Calculations on PbHgSe2 (space group P-4m2) with CHGNet 0.3.0 (machine-learned potential) (remark: doubtful: it relaxed to a cell whose proportions differ from the given one's by over 8%) yield a cell volume V of 137.0 Å³, a number of atoms in the cell of 4 and a volume per atom of 34.24 Å³.

Calculations on HgCd3STe3 (space group P3m1) with Stillinger-Weber (force field) yield a cell volume V of 251.5 Å³ and a number of formula units Z of 1.

Calculations on Y3Au3Sb4 (space group I-43d) with DFT (r2SCAN) yield a unit-cell volume (40 atoms) of 973.2 Å³ and a volume per atom of 24.33 Å³.

Calculations on Hf2SiN4 (space group P-3m1) with DFT (r2SCAN) yield a cell volume of 93.72 Å³ and a number of formula units Z of 1.

With DFT (PBEsol), we obtain for Cu2CdSnTe4 (copper cadmium tin telluride) (space group I-42m) a conventional cell volume of 472.0 Å³, a number of atoms in the cell of 16 and a volume per atom of 29.50 Å³.

Calculations on Zn2Mg2S3Te (space group Amm2) with DFT (r2SCAN) yield a cell volume V of 374.4 Å³ and a number of formula units Z of 2.

With DFT (r2SCAN), we obtain for the Sc-Cu-Zn-Al compound Sc4Cu2ZnAl (space group R-3m) a cell volume V (hexagonal axes, Z = 3) of 433.2 Å³ and a volume per atom of 18.05 Å³.

Calculations on FeGe2 (space group I4/mcm) with PET-OMat-S (machine-learned potential) yield a unit cell volume (Z = 4) of 174.7 Å³.